| Crystal | Space group | System | Functional | Remark | Result |
|---|---|---|---|---|---|
| LiLaP4O12 | C2/c | - | r2SCAN meta-GGA | - | Pugh's ductility index (B/G) 1.72; vl 5.50 km s⁻¹; shear sound velocity 3.15 km s⁻¹; mean sound velocity vm 3.50 km s⁻¹; θD 442 K; κL,min 1.2 W m⁻¹ K⁻¹ |
| SnMnK₂Br₆ | R3̄ | - | HSE06 hybrid DFT | - | calculated minimum direct band gap 3.32 eV; calculated band gap including spin-orbit coupling 3.19 eV |
| RhEu₂SbO₇ | Imma | 151Eu Mössbauer parameters | r2SCAN meta-GGA | - | mean IS (vs. EuF₃) -1.5 mm/s |
| C18H14BrNO2 | P-1 | - | r2SCAN+rVV10 | - | 2p orbital population per N atom (occupied states) 3.6; barycentre of the filled part of the N 2p band referenced to the valence band edge Ev -4.08 eV; 4p orbital population per Br atom (occupied states) 5.0; barycentre of the filled part of the Br 4p band referenced to the valence band edge Ev -3.27 eV |
| Cd₂SrK₂S₄ | C2/m | - | SG4 | - | average electron effective mass 0.28 m₀ |
| double perovskite NbLuBa₂O₆ | - | electrons as charge carriers | r2SCAN + SOC | - | Seebeck coefficient (1e+18 cm⁻³ doping, 300 K) -663 μV/K; Seebeck coefficient (1e+19 cm⁻³ doping, 300 K) -465 μV/K; Seebeck coefficient (1e+20 cm⁻³ doping, 300 K) -272 μV/K; Seebeck coefficient (1e+21 cm⁻³ doping, 300 K) -93 μV/K |
| IrMgGd₄ | F4̄3m | 155Gd Mössbauer parameters | r2SCAN meta-GGA | - | mean isomer shift δ with respect to a source in SmPd₃ 0.10 mm/s |
| monoclinic Pt₃Si(101̄)/tetragonal CuGaSe₂(110) | - | - | r2SCAN+rVV10 | this method failed a lab check: work of separation | work of interfacial separation 1.37 J m⁻² |
| RhSc₃S₆ | R3̄ | - | r2SCAN meta-GGA | - | pressure coefficient of the band gap dE_g/dP -18.8 meV/GPa; calculated hydrostatic deformation potential of the gap (dE_g/dlnV) 1.43 eV; K 76.1 GPa |
| NH4Mo2F13 | P1 | - | r2SCAN+rVV10 | - | incompressibility 17 GPa |
| Na2GeTeO6 | P-31c | temperature: 300 | HSE06 hybrid DFT | - | lattice thermal cond. κ_latt ∥ c (T = 300 K, HSE06, Boltzmann eq.) 3.02 W m⁻¹ K⁻¹ |
| Al₃IrMg₂ | R3̄m | - | r2SCAN meta-GGA | - | ρλ along the worst axis 17.6 ×10⁻¹⁶ Ω m² |